First-principles data

Compound  Symmetry  Method  Result
MgOSc₂(101̄3) surface  P6₃/mmc  r2SCAN+rVV10  surface formation energy 1.2 J/m2
K₃O₈ScTa₂  P3̄m1  r2SCAN + SOC  valence-band spin-splitting energy 0.00 meV; valence-band spin-splitting coefficient α 0.00 eV Å; conduction-electron spin splitting 0.00 meV; spin-splitting strength α in the conduction band 0.00 eV Å
PbSe₂Zn  R3m  LDA  cell volume per atom 26 Å³ per atom
Cr₂MnZn  P4mm  r2SCAN  electron occupation of the 3d subshell per chromium atom 5.1; occupied Cr 3d band center relative to the Fermi level -2.50 eV; electron occupation of the 3d subshell per manganese atom 5.6; occupied Mn 3d band center relative to the Fermi level -3.58 eV; electron occupation of the 3d subshell per zinc atom 9.9; occupied Zn 3d band center relative to the Fermi level -7.82 eV